Ca2La3Sn4 (P21/c)
functional: DFT (r2SCAN)
mean Bader basin volume (Ca): 17.9 Å³
mean Bader basin volume (La): 26.4 Å³
mean Bader basin volume (Sn): 46.6 Å³

Mo0.75W0.25Te2/PtSTe van der Waals heterostructure
functional: r²SCAN+rVV10 with HSE06 band edges
electron barrier from the lower sheet into the upper: 0.018 eV

HgPb3S3Te (Pmm2)
functional: SevenNet-0 (machine-learned potential)
remark: without LO-TO splitting
highest zone-center phonon: 191 cm⁻¹

zinc-blende CdTe (F-43m), cadmium vacancy (VCd)
functional: r²SCAN+rVV10 with HSE06 band edges
transition level above valence band (-1/-2): 0.63 eV
transition level below conduction band (-1/-2): 0.95 eV

AgO14P4Ru2 (P-1), 600 K
functional: DFT (r2SCAN)
frequency below which heat is carried (50%): 119 cm-1
frequency below which heat is carried (90%): 351 cm-1

C3Eu4I3LiN6 (P6_3/mmc), (10-10) facet, top layer Eu, then EuN4, from the bulk band edges
functional: DFT (r2SCAN)
surface ionization energy: 2.0 eV

Co2Ge4Ni2Ti3Zr (Pm), pressure: 3 GPa
functional: DFT (r2SCAN)
calculated band gap: 0.0 eV

BeTe (F-43m), Li on Be's site, in the growth that favours it most
functional: r²SCAN with HSE06 band edges
formation energy with Fermi level in mid gap: 0.14 eV

HfYZr (P3m1)
functional: DFT-PBEsol
density of states within about 0.2 eV of the Fermi level: 1.516 states/eV per atom
mean Fermi velocity: 2.926 10⁵ m/s
shear modulus (Hill average): 29.91 GPa
Young's modulus (Hill average): 78.85 GPa
elastic constant C11: 120.7 GPa
elastic constant C12: 60.10 GPa

AgRh2Sn4 (R-3m)
functional: DFT (r2SCAN)
nearest neighbours (Rh–Sn): 2.67 Å
nearest neighbours (Rh–Ag): 2.78 Å

Cu3SSe3V (R3m)
functional: TASK
remark: doubtful
electron effective mass: 1.97 electron masses

Li4InTaO6 (C2)
functional: DFT (r2SCAN)
energy above hull: 47 meV/atom
cohesive energy: 5.22 eV/atom
density: 5.84 g/cm³
formation energy with spin-orbit coupling: -2.409 eV/atom

Sr2ZnSi (Amm2)
functional: DFT (r2SCAN)
wavelength (dip in reflectance): 400 nm
reflectance (dip in reflectance): 37 %

BaNi4Si12 (Im-3)
functional: DFT (r2SCAN)
unscreened plasma energy of free electrons: 3.31 eV
lowest plasmon: 18.22 eV
plasmonic quality −ε1/ε2 at 633 nm: 0.09
sunlight absorbed by an opaque piece: 36 %
daylight through a 10 nm film: 18 %
mean interband ε2 from 800 to 2500 nm: 59

rock-salt NY, N 1s
functional: hybrid DFT (HSE06)
binding energy from the valence band top: 393.84 eV

GePtZr (F-43m)
functional: PBEsol+SOC
electron effective mass: 1.10 electron masses